Computed values

In6P4SbAs (space group C222) / HSE06 / unit cell volume (Z = 2): 660.0 Å³ / volume per atom: 27.50 Å³
Mg4VO5 (space group No. 15) / r2SCAN+U / unit cell volume (Z = 4): 378.4 Å³
cubic Laves phase lanthanum dialuminide (space group No. 227) / PBEsol / unit cell volume (Z = 8): 523.7 Å³ / volume per atom: 21.82 Å³
Pt2Pd3Cu (space group No. 123) / r2SCAN / unit cell volume: 86.74 Å³ / number of atoms in the cell: 6
Pb5SnS6 (space group No. 12) / HSE06 / unit cell volume: 629.6 Å³ / number of atoms in the cell: 24 / volume per atom: 26.23 Å³
Ta5V5Ge6 (space group No. 38) / r2SCAN / unit cell volume: 483.5 Å³ / number of formula units Z: 2
TiAuIn (space group No. 63) / SG4 / unit cell volume (Z = 4): 216.5 Å³
Lu2Se3 (space group R-3c) / HSE06 / unit cell volume (hexagonal axes): 821.1 Å³ / number of atoms in the cell: 30
KNaGa2O4 (space group P1) / SevenNet-0 (machine-learned potential) / unit cell volume (24 atoms): 284.3 Å³ / volume per atom: 11.85 Å³
Mg3NiSi2O8 (space group R-3m) / r2SCAN+U / unit cell volume (hexagonal axes, Z = 3): 392.3 Å³ / volume per atom: 9.340 Å³
YPt8Sb2 (space group No. 12) / r2SCAN / unit cell volume (Z = 2): 403.0 Å³
B2 ScRu (space group No. 221) / SCAN / unit cell volume: 32.47 Å³ / number of formula units Z: 1
PdPt2As2 (space group No. 166) / PET-OMat-S (machine-learned potential) / unit cell volume (hexagonal axes, 15 atoms): 268.5 Å³
KEuSiS4 (space group No. 4) / PBEsol / unit cell volume: 344.7 Å³ / number of formula units Z: 2
Rb3Gd2O5 (space group P2/m) / r2SCAN / unit cell volume (20 atoms): 441.4 Å³
Mg2CuZnO4 (space group No. 99) / SevenNet-l3i5 (machine-learned potential) / unit cell volume: 77.77 Å³ / number of atoms in the cell: 8
Cs2CdHgSb2 (space group No. 187) / PET-MAD-S 1.6 (machine-learned potential) / unit cell volume: 245.5 Å³ / number of formula units Z: 1
SnSi5 (space group No. 156) / PBE / unit cell volume: 137.0 Å³ / number of atoms in the cell: 6
K2YBiS4 (space group No. 10) / r2SCAN / unit cell volume (Z = 1): 212.7 Å³
MnP-type cobalt monoarsenide / SevenNet-0 (machine-learned potential) / unit cell volume: 107.6 Å³ / number of formula units Z: 4
PbCdSnSe3 (space group No. 156) / PBEsol / unit cell volume: 153.8 Å³ / number of atoms in the cell: 6
antifluorite disodium sulfide / AM05 / unit cell volume (Z = 4): 281.3 Å³
ZrPt3 (space group No. 194) / r2SCAN / unit cell volume: 130.3 Å³ / number of formula units Z: 2
HfNbO4 (space group No. 166) / RPBE+U / unit cell volume (hexagonal axes, 18 atoms): 198.2 Å³